First-principles data

Boltzmann equation in r2SCAN run on Ag2CdSiTe4 in I-42m finished: off-diagonal share of the lattice thermal conductivity at 300 K from r2SCAN Boltzmann transport = 9.56 %, lattice thermal conductivity anisotropy ratio κ_max/κ_min at 300 K (BTE, r2SCAN) = 1.18, 300 K lattice thermal conductivity (LTC) in the lowest-κ direction from r2SCAN Boltzmann transport calculations = 0.88 W/mK, mean phonon Γ/ω at 300 K (r2SCAN BTE) = 5.02 %, κ_l,avg (300 K, phonon BTE, r2SCAN) = 0.99 W/mK
Boltzmann equation in r2SCAN run on RuSi4P4 in P1 finished: off-diagonal share of the lattice thermal conductivity at 300 K from r2SCAN Boltzmann transport = 0.15 %, lattice thermal conductivity anisotropy ratio κ_max/κ_min at 300 K (BTE, r2SCAN) = 1.15, lowest directional κ_L at 300 K (r2SCAN) = 38.0 W/mK, mean phonon Γ/ω at 300 K (r2SCAN BTE) = 0.27 %, κ_l,avg (300 K, phonon BTE, r2SCAN) = 40.80 W/mK